Simulation summary

With PET-OMat-S (machine-learned potential), we obtain for NiTa<sub>5</sub>W<sub>4</sub> (P4/mmm) a cell volume V of 166.2 Å³ and a number of atoms in the cell of 10.
Calculations on As<sub>2</sub>BrCa<sub>4</sub>I (R-3m) with LDA yield a cell volume V (hexagonal axes) of 658.0 Å³, a number of formula units Z of 3 and a volume per atom of 27.42 Å³.
With PET-OMat-S (machine-learned potential), we obtain for cubic double perovskite La2MnCoO6 (Fm-3m) a cell volume V (Z = 4) of 476.8 Å³.
Calculations on YHf2Cu4Si4 (Immm) with r²SCAN yield a cell volume V (22 atoms) of 334.4 Å³ and a volume per atom of 15.20 Å³.
Calculations on Al<sub>2</sub>MoO<sub>5</sub> (C2/m) with r²SCAN yield a cell volume V (Z = 12) of 1010 Å³.
Calculations on Ta<sub>6</sub>W (C2/m) with GGA-PBEsol yield a cell volume V (Z = 2) of 243.3 Å³.
Calculations on PdSnZr (P6<sub>3</sub>/mmc) with r²SCAN yield a cell volume V (6 atoms) of 115.9 Å³ and a volume per atom of 19.31 Å³.
Calculations on CdHgO<sub>6</sub>Zn<sub>4</sub> (P3m1) with GGA-PBEsol yield a cell volume V of 159.8 Å³ and a number of atoms in the cell of 12.
Calculations on ORb<sub>2</sub> (R-3m) with r2SCAN+rVV10 yield a cell volume V (hexagonal axes, 18 atoms) of 486.9 Å³.
With PET-OMAD-S (machine-learned potential), we obtain for Mg2NbN3 (C2/c) a cell volume V of 293.0 Å³ and a number of atoms in the cell of 24.
With r2SCAN+D3(BJ), we obtain for Hf4Te3Se (I4mm) a cell volume V of 378.9 Å³, a number of atoms in the cell of 16 and a volume per atom of 23.68 Å³.
With GGA-PBE, we obtain for ordered Hf<sub>0.375</sub>Ti<sub>0.625</sub>N (P4/mmm) a cell volume V (16 atoms) of 168.0 Å³ and a volume per atom of 10.50 Å³.